Simulation summary

- YWN₃ [C2/c, monoclinic], Tm_Y, Wyck. 4e, frac. coords 0 0.09 0.25, defect's lowest-energy growth limit: r2SCAN with HSE06 band edges formation energy (EF = Eg/2) 0.10 eV
- Sn(IO₃)₄ [P-1, triclinic], Hᵢ, Δμ from equilibrium with the host's decomposition products: r2SCAN+rVV10 with HSE06 band edges (remark: further charges may be stable) formation energy (EF = Eg/2) 1.00 eV
- La₃Mo₄O₁₆F [P-1, triclinic], v_La, 2i, frac. coords. 0.11 0.16 0.24, growth conditions minimizing the defect's E_form: r2SCAN with HSE06 band edges formation energy (EF = Eg/2) 3.45 eV
- Cu₂HgSiTe₃Se [Cm, monoclinic], Li_Hg, defect formation energy minimized over growth conditions: r2SCAN+rVV10 with HSE06 band edges formation energy (EF = Eg/2) 0.21 eV
- Sr2YAg5S6 [C2/m], F on S's site, site 4i at 0.4 0 0.27, in the growth that favours it most: r2SCAN with HSE06 band edges formation energy (EF = Eg/2) 1.42 eV
- X2-Y₂SiO₅ [C2/c, monoclinic], F_O, Wyckoff position 8f (0.09, 0.5, 0.14), at the chemical potential limit most favorable to the defect: r2SCAN with HSE06 band edges formation energy (EF = Eg/2) 0.17 eV
- SiAsTe₃ [R-3, rhombohedral], v_Te, defect formation energy minimized over growth conditions: r2SCAN+rVV10 with HSE06 band edges formation energy (EF = Eg/2) 0.62 eV
- Ag₂Ga₂Se₃S [C2, monoclinic], v_Ag, defect formation energy minimized over growth conditions: r2SCAN with HSE06 band edges formation energy (EF = Eg/2) 0.06 eV
- AgScP₂Se₆ [P-31c, trigonal], v_Sc, defect formation energy minimized over growth conditions: r2SCAN+rVV10 with HSE06 band edges (remark: further charges may be stable) formation energy (EF = Eg/2) 0.60 eV
- Hf₂ON₂ [I4/mmm, tetragonal], C_O, defect formation energy minimized over growth conditions: r2SCAN with HSE06 band edges formation energy (EF = Eg/2) 4.21 eV
- Cu2MgSiSe4 [Pmn21], Li on Mg's site, in the growth that favours it most: r2SCAN with HSE06 band edges formation energy (EF = Eg/2) -0.31 eV
- defect chalcopyrite ZnAl₂Se₄, v_Zn, defect formation energy minimized over growth conditions: r2SCAN with HSE06 band edges formation energy (EF = Eg/2) 0.70 eV
- monoclinic Bi₄Ti₃O₁₂, Biᵢ, defect formation energy minimized over growth conditions: r2SCAN with HSE06 band edges (remark: From another starting structure this defect rearranged the whole cell, so a lower form exists, its energies are upper limits, and its levels may be wrong) formation energy (EF = Eg/2) 3.12 eV
- CuGeAsS [R3m, rhombohedral], v_S, defect formation energy minimized over growth conditions: r2SCAN with HSE06 band edges (remark: further charges may be stable) formation energy (EF = Eg/2) 0.74 eV
- ZnAlAsS [R3m, rhombohedral], v_As, defect formation energy minimized over growth conditions: r2SCAN with HSE06 band edges (remark: further charges may be stable) formation energy (EF = Eg/2) 3.21 eV
- Ca2MgAs2 [Cmc21], Nd on Ca's site, site 4a at 0 0.2 0.34, in the growth that favours it most: r2SCAN+rVV10 with HSE06 band edges formation energy (EF = Eg/2) 0.28 eV
- CdZnTe₂ [R3m, rhombohedral], Li_Zn, defect formation energy minimized over growth conditions: r2SCAN+rVV10 with HSE06 band edges formation energy (EF = Eg/2) -0.09 eV
- B4C [Cm], C vacancy, site 2a at 0.2 0 0.99, in the growth that favours it most: r2SCAN with HSE06 band edges formation energy (EF = Eg/2) 0.71 eV
- chalcopyrite MgSiAs2 [I-42d], Si on Mg's site, in the growth that favours it most: r2SCAN with HSE06 band edges formation energy (EF = Eg/2) 1.58 eV
- monoclinic HfO₂ [P2₁/c, monoclinic], Y_Hf, defect formation energy minimized over growth conditions: r2SCAN with HSE06 band edges formation energy (EF = Eg/2) -0.02 eV
- BaZr4(PO4)6 [R-3], F on O's site, site 18f at 0.07 0.22 0.7, in the growth that favours it most: r2SCAN with HSE06 band edges formation energy (EF = Eg/2) 0.39 eV
- MgAl₂S₄ [Pnma, orthorhombic], Li_Mg, defect formation energy minimized over growth conditions: r2SCAN with HSE06 band edges formation energy (EF = Eg/2) 0.18 eV
- MgCd₃O₄ [P-43m, cubic], Tm_Cd, defect formation energy minimized over growth conditions: r2SCAN with HSE06 band edges formation energy (EF = Eg/2) -0.98 eV
- Ca₂B₆O₁₁ [P2₁/c, monoclinic], v_B, Wyck. 4e, frac. coords 0.2 0.24 0.31, defect's lowest-energy growth limit: r2SCAN with HSE06 band edges (remark: further charges may be stable) formation energy (EF = Eg/2) 1.88 eV